{"formula": "Ir5Au", "sg": "P4/mmm", "xc": "LAK", "volume of the conventional unit cell [Å³]": 92.04, "number of formula units Z": 1}